Computed values

We ran r2SCAN+SOC on TaZrC (C2/m, No. 12) and found that its unit-cell volume (12 atoms) is 185.1 Å³ and its volume per atom is 15.42 Å³.